Simulation summary

compound, space group, case, theory, result
Pb3AsO4Br3, "R3m, No. 160", -, r²SCAN+rVV10 shifted to the HSE06 gap, onset of direct absorption at 1 per μm 4.67 eV; calculated onset above band gap 0.13 eV; onset of direct absorption at 10 per μm 4.82 eV; direct absorption at 589 nm 0.00 per μm; efficiency of an ideal solar cell 0.5 μm thick by direct absorption 0.0 %
Sb7O5F11, C2, -, DFT-r2SCAN, distance to the next valence band 0.01 eV
Ta4Sr5O15, "P-3c1, No. 165", "(10-10) surface plane, O-terminated, with Sr2TaO2 beneath", DFT-r2SCAN, surface energy 1.24 J/m²
BaGePoO6, "P-6c2, No. 188", -, DFT-r2SCAN, calculated band gap 2.03 eV